Computed values

Task: estimate the HSE06 result for LaRh2Si2N [I4/mmm] (+3% biaxial strain in the (100) plane).
Answer: lowest optical phonon at the zone centre (negative if imaginary) 97.30 cm⁻¹

Task: estimate the r²SCAN result for CaMn$_{2}$P$_{2}$ [#164] (-0.75% uniaxial strain along [0001]).
Answer: lowest optical phonon at the zone centre (negative if imaginary) 134.0 cm⁻¹

Q: What does r²SCAN give for HgZnS$_{2}$ [#160]?
A: The bulk modulus is 66 GPa.

Task: estimate the r²SCAN result for Hf$_{5}$Ru$_{4}$Zn [#123].
Answer: resistivity times mean free path along worst axis 64.4 ×10⁻¹⁶ Ω m²

Q: What does r2SCAN+rVV10 give for C$_{12}$H$_{12}$Na$_{2}$O$_{14}$Rb$_{2}$ [#2]?
A: The shear modulus is 13.0 GPa, the Young's modulus is 32.7 GPa, the Poisson ratio is 0.26, the density is 2.21 g/cm³, the hydrostatic bulk modulus is 18.2 GPa and the universal anisotropy index is 6.1.

Q: What does r²SCAN give for LaPdSiN(111) [#129] (top layer Si, then LaN)?
A: The tensile surface stress averaged over directions is 1.2 N/m.

Q: What does r²SCAN give for Zr$_{3}$Rh [#63] (remark: metallic, and in good metals electrons carry most of the heat)?
A: The electronic thermal conductivity by Wiedemann Franz at 300 K is 8.7 W/(m K), the bulk over shear modulus is 3.37, the longitudinal sound speed is 4.54 km/s, the transverse sound speed is 2.09 km/s, the mean sound speed is 2.36 km/s, the Debye temperature is 255 K and the minimum lattice thermal conductivity is 0.64 W/(m K).
Experimentally, Zr3Rh (amorphous) has a Debye temperature of 191 K (calorimetric, low-temperature specific heat).

Q: What does r²SCAN give for Cs$_{2}$B$_{6}$H$_{6}$ [#225]?
A: The nearest neighbours (B–H) is 1.20 Å and the nearest neighbours (Cs–H) is 3.39 Å.

Task: estimate the r²SCAN result for the 119Sn Mössbauer spectrum of MgTi$_{4}$SnC$_{2}$ [#187].
Answer: isomer shift against CaSnO3 or SnO2 (Sn) 2.05 mm/s, quadrupole splitting (Sn) 2.51 mm/s, field gradient Vzz (Sn) -30.3 ×10²¹ V/m² and field gradient's asymmetry (Sn) 0.00

Task: estimate the r²SCAN result for K$_{3}$ZnNp$_{2}$O$_{9}$ [#164].
Answer: states at Fermi level with spin-orbit coupling 0.74 per eV per atom

Q: What does r2SCAN+rVV10 give for CuSn$_{2}$As$_{3}$ [#9]?
A: The mean phonon frequency (Cu) is 144 cm-1, the mean phonon frequency (Sn) is 130 cm-1 and the mean phonon frequency (As) is 169 cm-1.

Q: What does r²SCAN give for LaIn2Ga2 [I4/mmm]?
A: The resistivity times mean free path along worst axis is 17.7 ×10⁻¹⁶ Ω m².

Task: estimate the G₀W₀@r2SCAN, with spin-orbit coupling where it matters, averaged at 300 K result for Mg$_{2}$ZnP$_{2}$ [#156] (start: r²SCAN, carriers: holes).
Answer: mean hole mass by G0W0 0.52 mₑ

Q: What does r2SCAN and r2SCAN+rVV10 give for Ga$_{2}$AlAsTe$_{3}$ [#8]?
A: The electronic permittivity is 9.80, the ionic permittivity is 2.60, the refractive index is 3.13, the birefringence is 0.041, the reflectance below the gap is 0.266 and the electronic polarisability is 35.4 Å³ per formula unit.

Task: estimate the optB86b-vdW result for nine-layer rhombohedral barium ruthenium trioxide.
Answer: formation energy -2.02 eV per atom

Q: What does HSE06 + spin-orbit coupling give for holes in SrZnO2 [Pnma]?
A: The Seebeck coefficient at 900 K (doping 1e+18 per cm³) is 802 μV/K, the Seebeck coefficient at 900 K (doping 1e+19 per cm³) is 603 μV/K, the Seebeck coefficient at 900 K (doping 1e+20 per cm³) is 405 μV/K and the Seebeck coefficient at 900 K (doping 1e+21 per cm³) is 211 μV/K.

Q: What does HISS give for MoAs2 [C2/m] (+1.6% biaxial strain in the (001) plane, other dimensions held)?
A: The density of states within about 0.2 eV of the Fermi level is 0.169 states/eV per atom, the energy relative to the unstrained cell is 10.26 meV/atom and the mean in-plane stress, positive in tension is 6.057 GPa.

Q: What does PBEsol give for Pt$_{5}$Cd [#65]?
A: The density of states within about 0.2 eV of the Fermi level is 0.941 states/eV per atom, the shear modulus (Hill average) is 72.11 GPa, the Young's modulus (Hill average) is 196.9 GPa, the Poisson's ratio (Hill average) is 0.365, the longitudinal speed of sound in a polycrystal is 4.179 km/s and the transverse speed of sound in a polycrystal is 1.926 km/s.

Task: estimate the r²SCAN result for CoPdAs [#216] (remark: doubtful: a missing or small moment may come from starting with too little spin, or none).
Answer: formation energy -0.06 eV per atom

Task: estimate the r²SCAN result for CuZr2O5 [P-1].
Answer: density 5.63 g/cm³ and cohesive energy 6.56 eV/atom

Q: What does r²SCAN give for Sc$_{2}$Ga$_{2}$Al [#127]?
A: The interband ε2 (3 eV) is 12 and the interband ε2 (5 eV) is 12.

Q: What does r²SCAN give for potassium tetrafluoroargentate [#140]?
A: The formation energy is -1.93 eV per atom.

Q: What does r²SCAN give for strontium zinc niobate(01$\bar{1}$1) [#164] (top layer Sr$_{3}$O$_{3}$, then ZnNb$_{2}$O$_{6}$, from the bulk band edges)?
A: The surface electron affinity is 1.22 eV.

Q: What does PBEsol give for Mn$_{4}$AlSnC$_{2}$(11$\bar{2}$0) [#187] (7.3 Å film) (remark: not the ground state)?
A: The mean distance to the nearest neighbour is 2.087 Å, the distance between the film's outermost nuclei is 7.014 Å and the shortest distance between two atoms is 1.851 Å.